DFT results

formula  symmetry  method  result
Na₂LuO₂  P3̄m1  r2SCAN+rVV10  V/N 16.7 Å³/atom
AgGa₄Te₇  Pmn2₁  r2SCAN+rVV10  net magnetization 0.00 μB/atom